- Cu2SiSe2S [Cc]: r2SCAN net magnetisation per formula unit 0.00 μ_B
- CuPt4Ni3 [P4/mmm]: HSE03 (remark: another spin order may be lower) total magnetic moment 4.63 μB per formula unit
- Zn2PtLi [Fm-3m]: r²SCAN+rVV10 magnetic moment per formula unit 0.00 μB
- C18H12Br2MnN6 [P-1]: r²SCAN+rVV10 magnetic moment per formula unit 0.00 μB